* CdGa4Sb4Se (space group R3m, no. 160): r²SCAN's bands fitted to HSE06's (with spin-orbit coupling) E_g of the adopted band structure in HSE06 with spin-orbit interaction 0.75 eV